Computed values

1. tetragonal Sc4GeTe3(101) surface (space group I4/mmm), outermost layer Te, subsurface Sc: r²SCAN work function φ 3.35 eV
2. tetragonal LaZrIn2 (space group P4/mmm): r²SCAN L* (CIELAB colour) 79, a* (CIELAB colour) 0.00, CIELAB b* (+ yellow, − blue) 5, chroma C* 5
3. GaN (10-10)/Ti4P3 interface: r2SCAN with HSE06 band edges (remark: this method failed its lab check) n-type SBH 0.60 eV, p-type SBH 2.56 eV
4. ScNbAs (space group P4/nmm), Mo substituting for Nb, 1 in 8: mBEEF DOS within ~0.4 eV of EF 0.594 states/eV per atom